Crystal	Symmetry	Functional	Volume of the conventional unit cell (Z = 20) [Å³]
CsInCl$_{3}$	I4/m, tetragonal	revPBE+D3	3303